DFT results

PBE predicts that YGa₂ in P6/mmm, #191 has a cell volume V (Z = 1) of 63.36 Å³.
r2SCAN+D3(BJ) gives Zr₂TiSnTe₈ in P2/m, #10 a unit cell volume of 368.3 Å³, a number of atoms in the cell of 12 and a volume per atom of 30.69 Å³.
PET-OMAD-S (machine-learned potential) predicts that Mo₂Al₂C in P6₃/mmc, #194 has a cell volume V of 142.9 Å³ and a number of formula units Z of 2.
LAK gives Hf₂Ti₂C in P3̄m1, #164 a unit cell volume (5 atoms) of 88.06 Å³ and a volume per atom of 17.61 Å³.
GFN1-xTB (tight binding) predicts that Mo₃ReS₈ in Pmm2, #25 (remark: doubtful: it relaxed to a cell whose proportions differ from the given one's by over 8%) has a conventional cell volume (12 atoms) of 212.9 Å³.
r²SCAN predicts that GdHf₆TaO₁₆ in P1, #1 has a conventional cell volume (24 atoms) of 282.2 Å³.
r2SCAN+D4 gives zircon-type ErVO₄ a unit cell volume of 308.6 Å³ and a number of formula units Z of 4.
vdW-DF3-opt2 predicts that Mn3B4 in Immm has a cell volume (Z = 2) of 109.8 Å³.
HSE06 predicts that TaMo₄ in R3̄m, #166 has a volume of the unit cell (hexagonal axes) of 237.8 Å³ and a number of formula units Z of 3.
PET-OMat-S (machine-learned potential) predicts that Ti3PdPt2Ge2Si in Amm2 has a unit cell volume (Z = 2) of 280.1 Å³ and a volume per atom of 15.56 Å³.
AM05 gives L10 PdCd a unit cell volume (2 atoms) of 33.11 Å³.
r²SCAN predicts that Sr2Ni3Sb2O12 in P312 has a volume of the conventional unit cell (19 atoms) of 257.6 Å³.
MS1 gives InAlPSb in Pmc21 a volume of the conventional unit cell of 218.5 Å³ and a number of formula units Z of 2.
r2SCAN-L predicts that MgCr₅S₈ in F4̄3m, #216 has a cell volume of 1031 Å³, a number of atoms in the cell of 56 and a volume per atom of 18.41 Å³.
r²SCAN predicts that BaMgSnWO₆ in R3m, #160 has a unit-cell volume (hexagonal axes) of 403.2 Å³, a number of atoms in the cell of 30 and a volume per atom of 13.44 Å³.
r2SCAN+rVV10 gives 3R-NbS2 in R3m a volume of the conventional unit cell (hexagonal axes, Z = 3) of 177.6 Å³.